Simulation summary

1. c-BN, substitutional beryllium impurity at the boron site, defect formation energy minimized over growth conditions: r2SCAN with HSE06 band edges (remark: further charges may be stable) E_form at the VBM (q = 0) 2.53 eV, E_form at the VBM (q = -1) 3.15 eV